Computed values

| crystal | symmetry | system | method | remark | dissociative adsorption barrier of gas-phase NH3 (r2SCAN) [eV] |
|---|---|---|---|---|---|
| Hf3AlO | Cmcm, no. 63 | (010) face | r2SCAN | on (010), with the saddle 0.54 eV below the gas | 0.00 |